Ga2PAs (P3m1) was studied in HSE03, where its calculated smallest valence-to-conduction band gap at the same k-point equals 1.505 eV. In the lab, GaP0.5As0.5 (alloy, F-43m) shows a smallest direct gap of 2.04 eV (polycrystal, 1e+17 carriers per cm³, 300 K, electroreflectance).

Within a learned potential, quasi-harmonic to first order, on a structure that the potential relaxed and DFT didn't, Rh₃Zr₃Hf₂N (P6₃/mcm) is found to have an average linear thermal expansion coefficient at 300 K (machine-learning potential) of 8.8 10⁻⁶/K, an average linear CTE (300–1000 K, MLIP) of 9.2 10⁻⁶/K, a thermodynamic Grüneisen parameter at 300 K computed with a machine-learned interatomic potential of 2.03, a thermal pressure coefficient at 300 K from a machine-learning potential of 4.65 MPa/K, a lattice thermal expansion coefficient (1/a)(da/dT) at 300 K with an ML potential of 6.0 10⁻⁶/K and a b-axis CTE at 300 K (ML potential) of 6.0 10⁻⁶/K.